At the r2SCAN level, monoclinic C2 Ge1 Si7 in Cm, monoclinic shows a unit cell volume (20 atoms) of 321.7 Å³.
According to r²SCAN+rVV10, defect chalcopyrite cadmium gallium telluride has a cell volume of 447.4 Å³, a number of formula units Z of 2 and a volume per atom of 31.96 Å³.
According to PBEsol, Al3Co in Pm-3m has a cell volume V (Z = 1) of 53.26 Å³.
According to PBE, tetragonal Ce1 Cr2 N1 Si2 in P4/mmm, tetragonal has a cell volume V (Z = 1) of 83.22 Å³ and a volume per atom of 13.87 Å³.